DFT results

Compound; Symmetry; Method; Result
AuCd2AlS4; I-42m; r²SCAN; "unit cell volume (16 atoms) 368.4 Å³; volume per atom 23.03 Å³"
Fe30Pd23; R-3; r²SCAN; "unit cell volume (hexagonal axes) 2150 Å³; number of atoms in the cell 159"
cubic fluorite SnO2; -; r²SCAN; "unit cell volume 130.7 Å³; number of formula units Z 4"
MgGe2O3; P4mm; rev-vdW-DF2; "unit cell volume 182.7 Å³; number of atoms in the cell 12"
CaZn2N2; P2/m; PET-OMat-S (machine-learned potential); "unit cell volume 69.63 Å³; number of formula units Z 1"
K2TlPaS4; P2/m; r2SCAN+rVV10; unit cell volume (Z = 1) 226.1 Å³
Pb2Ag2Bi2Se3S3; Pm; MACE-MPA-0 (machine-learned potential); "unit cell volume 329.7 Å³; number of atoms in the cell 12; volume per atom 27.47 Å³"
Hg3Be2Se4Te; Imm2; r²SCAN; "unit cell volume 494.6 Å³; number of atoms in the cell 20"
Tl2Cd2O3; C2/m; r2SCAN+rVV10; unit cell volume (14 atoms) 247.7 Å³
BaGeP2; I-42d; r²SCAN; unit cell volume (16 atoms) 415.0 Å³
Y8Sc23RuO48; P2; r²SCAN; unit cell volume (Z = 1) 1007 Å³
chalcopyrite AgGaSe2; -; HSEsol; "unit cell volume (16 atoms) 386.4 Å³; volume per atom 24.15 Å³"